First-principles data

compound & symmetry & system & functional & result \\
\hline
LaMgAuGe2 & I-4m2 & - & r2SCAN & states at the Fermi level 0.52 per eV per atom \\
trigonal Ru$_{3}$Sb$_{2}$ & P$\bar{3}$m1, #164 & - & PBEsol & density of states within about 0.2 eV of the Fermi level 0.805 states/eV per atom; shear modulus (Hill average) 58.35 GPa; Young's modulus (Hill average) 158.3 GPa; elastic constant C11 287.3 GPa; elastic constant C12 152.5 GPa; elastic constant C13 138.1 GPa \\
tetragonal ZnMoTa$_{2}$ & P4/mmm, #123 & - & r2SCAN & resistivity times mean free path along worst axis 21.0 ×10⁻¹⁶ Ω m² \\
monoclinic TaLi$_{5}$O$_{5}$ & C2/c, #15 & electron transport & HSE06 with spin–orbit coupling & highest power factor over relaxation time (300 K) 3.6 ×10¹⁰ W/(m K² s); highest power factor over relaxation time (600 K) 9.7 ×10¹⁰ W/(m K² s); highest power factor over relaxation time (900 K) 17 ×10¹⁰ W/(m K² s) \\
tetragonal Ga$_{2}$V$_{2}$Zr & I4/mmm, #139 & - & r2SCAN & calculated band gap 0.00 eV \\
orthorhombic HoAsSe & Pnma, #62 & - & r2SCAN & absorption of a small sphere in water (400 to 700 nm) 14 μm²/μm³; absorption of a small sphere in water (700 to 1350 nm) 3.2 μm²/μm³ \\
Ba2AuN & Cmcm & - & MS-B86bl & volume 27.9 Å³/atom \\
Hf3ZrMn8 & R3m & - & r2SCAN & electrons per atom (filled shells, Hf 5d) 3.2; band centre from the Fermi level (filled shells, Hf 5d) -1.96 eV; electrons per atom (filled shells, Zr 4d) 3.3; band centre from the Fermi level (filled shells, Zr 4d) -1.88 eV; electrons per atom (filled shells, Mn 3d) 5.7; band centre from the Fermi level (filled shells, Mn 3d) -2.81 eV \\
cubic TaAlPb$_{2}$O$_{6}$ & Fm$\bar{3}$m, #225 & -1% isotropic strain within the (001) plane & HSE06 & calculated band gap 3.68 eV \\
monoclinic TeSe$_{2}$ & C2, #5 & temperature: 300 K & r2SCAN+rVV10 & lattice thermal conductivity 2.1 W/(m K); isotopically pure lattice thermal conductivity 2.1 W/(m K); lattice thermal conductivity in 100 nm grains 1.6 W/(m K); lattice thermal diffusivity 1.5 mm²/s; isochoric heat capacity 1.39 MJ/(m³ K); heat capacity weighted anharmonic linewidth percent of frequency 2.1 \\
tetragonal Ni$_{4}$Ta$_{5}$P$_{4}$ & I4/m, #87 & - & r2SCAN & mean linear thermal expansion at 300 K 7.6 ppm/K; mean linear thermal expansion from 300 to 1000 K 8.3 ppm/K; fully quasi harmonic thermal expansion at 300 K 8.0 ppm/K; mean Gruneisen parameter at 300 K 1.93; thermal pressure at 300 K 5.4 MPa/K; zero point swelling 0.40 % of volume \\
delta-GeS$_{2}$ & - & - & r2SCAN+rVV10 & vibrational free energy (50 K) 44 meV/atom; vibrational free energy (100 K) 40 meV/atom; vibrational free energy (200 K) 25 meV/atom; vibrational free energy (298 K) -1 meV/atom; vibrational free energy (600 K) -118 meV/atom; vibrational free energy (1000 K) -332 meV/atom \\